Calculations on Ba$_2$Ir$_3$O$_8$ (space group No. 12) with MACE-MPA-0 (machine-learned potential) yield a conventional cell volume (26 atoms) of 406.4 Å³ and a volume per atom of 15.63 Å³.
With r2SCAN+D3(BJ)-ATM, we obtain for CdHgSe$_3$Zn (space group No. 9) a unit cell volume of 635.8 Å³ and a number of formula units Z of 4.
Calculations on Nb3V2W3 (space group Immm) with PET-MAD-S 1.6 (machine-learned potential) yield a unit cell volume of 260.3 Å³ and a number of formula units Z of 2.
With PBE+D3(BJ), we obtain for B3N2P (space group Amm2) a volume of the conventional unit cell (Z = 4) of 265.1 Å³ and a volume per atom of 11.05 Å³.
With r2SCAN+rVV10, we obtain for NaTe$_6$Th$_2$Tl$_3$ (space group No. 12) a cell volume V (24 atoms) of 865.9 Å³.
Calculations on GeSc$_2$Te (space group No. 166) with r2SCAN yield a cell volume (hexagonal axes) of 280.8 Å³ and a number of formula units Z of 3.
Calculations on Ga$_4$IrSr (space group No. 63) with r2SCAN yield a cell volume V of 467.8 Å³, a number of formula units Z of 4 and a volume per atom of 19.49 Å³.
With r2SCAN, we obtain for As$_2$GaIn$_2$Sb (space group No. 44) a volume of the unit cell of 342.5 Å³ and a number of atoms in the cell of 12.
With r2SCAN, we obtain for GaNb$_6$Rh (space group No. 200) a conventional cell volume of 136.8 Å³, a number of formula units Z of 1 and a volume per atom of 17.10 Å³.
Calculations on Sn$_3$Te (space group No. 82) with r2SCAN (remark: doubtful: this method may have relaxed the cell to another structure than the given one) yield a cell volume V (32 atoms) of 1071 Å³.
Calculations on As$_3$Be$_2$PSn$_2$ (space group No. 5) with r2SCAN yield a conventional cell volume of 345.9 Å³ and a number of formula units Z of 2.
Calculations on LiMg$_3$Sc$_8$ (space group No. 8) with SevenNet-l3i5 (machine-learned potential) yield a volume of the conventional unit cell of 570.4 Å³ and a number of formula units Z of 2.
With PBEsol, we obtain for Li$_5$Nb$_8$O$_{16}$ (space group No. 164) a unit-cell volume (Z = 1) of 310.3 Å³ and a volume per atom of 10.70 Å³.
Calculations on BH$_4$Li (space group No. 36) with r2SCAN yield a cell volume of 211.4 Å³ and a number of formula units Z of 4.
Calculations on NbS$_2$Se$_2$W (space group No. 8) with rVV10 yield a conventional cell volume of 246.8 Å³ and a number of atoms in the cell of 12.
With PET-OMAD-S (machine-learned potential), we obtain for Ag$_3$PS$_4$ (space group No. 121) a unit cell volume (16 atoms) of 333.2 Å³.